Computed values

tetragonal BeHg3S4 (No. 121) by r²SCAN => cell volume V (16 atoms) 358.6 Å³
rhombohedral TlCaSCl (No. 160) by r2SCAN+rVV10 => volume of the conventional unit cell (hexagonal axes, 12 atoms) 329.5 Å³
cubic LaIn3 (No. 221) by PBE => unit cell volume (4 atoms) 111.1 Å³
monoclinic CuPdIn (No. 12) by HSE06 => cell volume V 191.8 Å³, number of atoms in the cell 12, volume per atom 15.98 Å³
orthorhombic LaIrIn2 (No. 63) by r²SCAN => conventional cell volume 373.9 Å³, number of atoms in the cell 16
orthorhombic CuGe (No. 74) by r²SCAN => unit cell volume (16 atoms) 244.6 Å³
TiTaSi4 (P2/c) by PET-MAD-S 1.6 (machine-learned potential) => unit cell volume 168.9 Å³, number of formula units Z 2
rhombohedral chromium(III) fluoride (No. 167) by r2SCAN+U => volume of the conventional unit cell (hexagonal axes, 24 atoms) 278.4 Å³
tetragonal calcium iodide (No. 136) by r²SCAN => unit cell volume (Z = 2) 256.8 Å³
La3MnO6 (Cmc21) by PBE+U => unit cell volume (40 atoms) 648.4 Å³
cubic YMgAl4 (No. 216) by AM05 => unit cell volume (Z = 4) 461.9 Å³
hexagonal SiHBr3 (No. 173) by rVV10 => volume of the conventional unit cell 285.7 Å³, number of atoms in the cell 10, volume per atom 28.57 Å³